Calculated properties

Q: What does MS2 give for intermetallic Pd3Al (Fm-3m)?
A: The unit cell volume (Z = 4) is 230.6 Å³.

Task: estimate the r2SCAN+rVV10 result for the lithium promethium terbium telluride Li2PmTbTe4 (P2/m).
Answer: unit cell volume (Z = 1) 232.8 Å³ and volume per atom 29.10 Å³

Q: What does LDA give for Sc4SiGeS2 (I-4m2)?
A: The unit cell volume (16 atoms) is 288.5 Å³.

Task: estimate the GGA-PBEsol result for intermetallic Ti6Cr7 (R-3m).
Answer: unit cell volume (hexagonal axes, 39 atoms) 526.5 Å³

Q: What does rigid-ion Morse (force field) give for Mg2TiSiO6 (R3)?
A: The unit cell volume (hexagonal axes) is 297.1 Å³, the number of atoms in the cell is 30 and the volume per atom is 9.904 Å³.

Task: estimate the r²SCAN result for the cadmium zinc chloride CdZnCl4 (I-4).
Answer: unit cell volume 337.9 Å³ and number of formula units Z 2

Task: estimate the GGA-PBEsol result for the tantalum nickel arsenide Ta2NiAs (P21/m).
Answer: unit cell volume (Z = 2) 120.2 Å³

Q: What does PET-OMAD-S (machine-learned potential) give for intermetallic SrZnInGa2 (Imm2)?
A: The unit cell volume (10 atoms) is 216.2 Å³.

Task: estimate the PET-OMat-S (machine-learned potential) result for the potassium platinum silicide K2PtSi2 (P-3m1).
Answer: unit cell volume 190.2 Å³, number of atoms in the cell 5 and volume per atom 38.05 Å³

Task: estimate the optPBE-vdW result for intermetallic TaNb2Mo9 (Immm).
Answer: unit cell volume 393.5 Å³, number of formula units Z 2 and volume per atom 16.39 Å³

Task: estimate the GGA-PBEsol result for In6Sb5N (P31m).
Answer: unit cell volume 364.3 Å³, number of formula units Z 1 and volume per atom 30.36 Å³

Task: estimate the GGA-PBEsol result for the barium zirconium titanium oxide Ba2ZrTiO6 (Fm-3m).
Answer: unit cell volume 539.8 Å³ and number of formula units Z 4